First-principles data

compound; method; interfacial energy [J/m²]
Si (100)/ZrGe2 interface; r²SCAN; 0.498
Ca on SiGe(110); r²SCAN; -1.42
CdSe (000-1)/Ru interface; r²SCAN; 1.48
AlGaN2 (10-10)/Tl interface; r²SCAN; 1.81
SiGe (110)/Cr3Ga interface; r²SCAN; 1.24
GaSb (100)/Ti3Pt5 interface; r²SCAN; 0.80
6H-SiC (000-1)/WGe2 interface; r²SCAN; 2.10
ZnSe (110)/TaSi2 interface; r²SCAN; 1.57